DFT results

| compound | symmetry | method | volume-normalised absorption cross-section of a small spherical particle in water over 400–700 nm [μm²/μm³] | volume-normalised absorption cross-section of a small spherical particle in water over 700–1350 nm [μm²/μm³] |
|---|---|---|---|---|
| TiNi15Ge4 | P4/mmm | r²SCAN | 14 | 2.3 |
| BaPt2Ga4 | Immm | r²SCAN | 23 | 4.8 |
| MoIr3 | Pmmn | r²SCAN | 6.1 | 2.6 |
| orthorhombic intermetallic LuCu$_3$Al$_2$ | Cmmm | r²SCAN | 19 | 6.8 |